With a learned potential, harmonic, at constant volume, on a structure that the potential relaxed and DFT didn't, we obtain for NaLi7Be4F16 [Pm, no. 6] (element: Li) a harmonic vibrational heat capacity at T = 298 K using a machine-learning force field (MLFF) of 526 J/(mol K).
With PET-MAD, harmonic, at constant volume, on a structure that the potential relaxed and DFT didn't, we obtain for RhGa3P2 [Cm, no. 8] a harmonic vibrational heat capacity at T = 298 K using a machine-learning force field (MLFF) of 135.0 J/(mol K).
Calculations on K11Bi5O12 [Cm] (element: Bi) with a learned potential, harmonic, at constant volume, without any electrons' part, on a structure that the potential relaxed and DFT didn't yield a harmonic vibrational heat capacity at T = 298 K using a machine-learning force field (MLFF) of 622 J/(mol K).
Calculations on Si2(CN2)N2 [Cc, no. 9] with a learned potential, harmonic, at constant volume, without any electrons' part, on a structure that the potential relaxed and DFT didn't yield a harmonic vibrational heat capacity at T = 298 K using a machine-learning force field (MLFF) of 95.9 J/(mol K).
Calculations on Hf2GeN4 [Pmma] with PET-MAD, harmonic, at constant volume, on a structure that the potential relaxed and DFT didn't yield a harmonic vibrational heat capacity at T = 298 K using a machine-learning force field (MLFF) of 126.7 J/(mol K).
Calculations on InRhTiO5 [P2_1/c, no. 14] with PET-MAD, harmonic, at constant volume, on a structure that the potential relaxed and DFT didn't yield a harmonic vibrational heat capacity at T = 298 K using a machine-learning force field (MLFF) of 151.2 J/(mol K).
With a learned potential, harmonic, at constant volume, without any electrons' part, on a structure that the potential relaxed and DFT didn't, we obtain for corundum-type Mg4Nb2O9 a harmonic vibrational heat capacity at T = 298 K using a machine-learning force field (MLFF) of 273 J/(mol K).
With a learned potential, harmonic, at constant volume, on a structure that the potential relaxed and DFT didn't, we obtain for Ba2AuScO4 [P4/mmm, no. 123] a harmonic vibrational heat capacity at T = 298 K using a machine-learning force field (MLFF) of 168.8 J/(mol K).
With PET-MAD, harmonic, at constant volume, on a structure that the potential relaxed and DFT didn't, we obtain for Nb8Si [C2/m, no. 12] a harmonic vibrational heat capacity at T = 298 K using a machine-learning force field (MLFF) of 210.6 J/(mol K).
With PET-OMat, harmonic, at constant volume, on a structure that the potential relaxed and DFT didn't, we obtain for MnScThO5 [C2/m, no. 12] a harmonic vibrational heat capacity at T = 298 K using a machine-learning force field (MLFF) of 158.4 J/(mol K).
With PET-OMat, harmonic, at constant volume, on a structure that the potential relaxed and DFT didn't, we obtain for SrY2NiO5 [Pnma, no. 62] a harmonic vibrational heat capacity at T = 298 K using a machine-learning force field (MLFF) of 188.1 J/(mol K).
Calculations on CoNi5Si3 [Amm2, no. 38] with a learned potential, harmonic, at constant volume, without any electrons' part, on a structure that the potential relaxed and DFT didn't yield a harmonic vibrational heat capacity at T = 298 K using a machine-learning force field (MLFF) of 198.0 J/(mol K).
Calculations on La2Si3O9 [P63/m] with a learned potential, harmonic, at constant volume, without any electrons' part, on a structure that the potential relaxed and DFT didn't yield a harmonic vibrational heat capacity at T = 298 K using a machine-learning force field (MLFF) of 234 J/(mol K).
Calculations on AlZrMoS5 [R3m, no. 160] with PET-OMat, harmonic, at constant volume, on a structure that the potential relaxed and DFT didn't yield a harmonic vibrational heat capacity at T = 298 K using a machine-learning force field (MLFF) of 175.2 J/(mol K).
With a learned potential, harmonic, at constant volume, without any electrons' part, on a structure that the potential relaxed and DFT didn't, we obtain for ScHf2N3 [P-3m1] (element: Hf) a harmonic vibrational heat capacity at T = 298 K using a machine-learning force field (MLFF) of 115.2 J/(mol K).
With a learned potential, harmonic, at constant volume, without any electrons' part, on a structure that the potential relaxed and DFT didn't, we obtain for WB6O12 [R-3, no. 148] a harmonic vibrational heat capacity at T = 298 K using a machine-learning force field (MLFF) of 258 J/(mol K).